Calculated properties

trigonal Hf₁₉C₁₂Te₅ [P3m1, #156] | r2SCAN | M_tot 0.00 μB per formula unit
Fe3Pt2Ni [P4/mmm] | HISS (remark: another spin order may be lower) | M_tot 11.08 μB per formula unit
cubic TiTc₃ [Fm3̄m, #225] | r2SCAN | M_tot 0.00 μB per formula unit
Ni2FeSbO6 [R3] | r2SCAN+U | M_tot 0.00 μB per formula unit
hexagonal ThUGa₃Al₃ [P6̄m2, #187] | r2SCAN | M_tot 0.00 μB per formula unit
triclinic K₂SnO₂ [P1̄, #2] | r2SCAN+rVV10 | M_tot 0.00 μB per formula unit
orthorhombic Hf₂V₂CN₃ [Pmm2, #25] | r2SCAN (remark: another spin order may be lower) | M_tot 3.49 μB per formula unit
tetragonal Rb₂WCl₆ [I4/mmm, #139] | r2SCAN+rVV10 | M_tot 0.00 μB per formula unit